a-Sc40O60 (at.%), N at an interstitial site, site average
functional: hybrid DFT (HSE06)
remark: this method failed its lab check; a learned potential made the glass
(2−/3−) triple acceptor level above the valence band: 2.66 eV
(2−/3−) triple acceptor level below the conduction band: 2.81 eV
(+/−) transition level above the valence band: 2.58 eV
(+/−) transition level below the conduction band: 2.88 eV
(−/3−) transition level above the valence band: 3.00 eV
(−/3−) transition level below the conduction band: 2.47 eV

Cd2O(OH)2 (P-3m1)
functional: r2SCAN+rVV10
hole effective mass in the ab plane: 1.6 m0
hole effective mass along c: 9.6 m0

K2 Mn1 S2 (Ibam, orthorhombic), temperature: 300 K
functional: r2SCAN+rVV10
median velocity of phonons carrying heat along the worst-conducting direction: 1.5 km s⁻¹
median τ_ph (heat carriers, lowest-κ direction): 7.6 ps

Ce1 I6 K2 (R-3, rhombohedral)
functional: r2SCAN+rVV10 shifted to the HSE06 gap
refractive index at 589 nm (E ⊥ c): 2.45
refractive index along the c axis at 589 nm: 2.48

B2 Ca1 Se4 (Cccm, orthorhombic), using the CaB2S4 cell parameters
functional: DFT (r2SCAN)
K_0: 87 GPa

F3 Mo1 Na3 O3 (R3, rhombohedral), temperature: 300 K
functional: DFT (r2SCAN)
lattice thermal conductivity (κ_l) along [100]: 2.2 W m⁻¹ K⁻¹
lattice thermal conductivity along the b axis: 2.2 W m⁻¹ K⁻¹
κ_ph ∥ c: 1.8 W m⁻¹ K⁻¹

Zn(AsF6)F (Imma)
functional: DFT (r2SCAN)
elastic tensor component C44: 17.8 GPa
elastic tensor component C55: 13.3 GPa
elastic tensor component C66: 20.3 GPa

PbHg2BeTe4 (R3m)
functional: hybrid DFT (HSE06)
E_f: -0.23 eV atom⁻¹

Bi2 In1 Te4 (R-3m, rhombohedral)
functional: PBEsol + spin-orbit coupling
ρ(300 K): 110.0 uOhm cm

Se2O (C2)
functional: HSE06+D3
remark: doubtful: it relaxed to a cell whose proportions differ from the given one's by over 8%
calculated bandgap: 2.33 eV

Ca3 O12 V5 (R-3c, rhombohedral)
functional: r2SCAN+U
maximum atomic magnetic moment μ_max: 1.55 μ_B
magnetisation μ_0M: 0.34 T
energy of the lowest non-ferromagnetic order relative to the ferromagnetic state: 10 meV per magnetic atom

As1 F2 S2 Sb1 (Pmn21, orthorhombic)
functional: r2SCAN+D3(BJ)
min. optical phonon freq. at Γ (imag. as negative): -196.1 cm^-1